Cu3Au-type Pt3In by r²SCAN+SOC -> N(E) within ~0.2 eV of E_F 0.688 states/eV per atom, avg. Fermi velocity v_F 3.623 10⁵ m/s
tetragonal TaNbNi3 [No. 99] by PBEsol -> N(E) within ~0.2 eV of E_F 0.593 states/eV per atom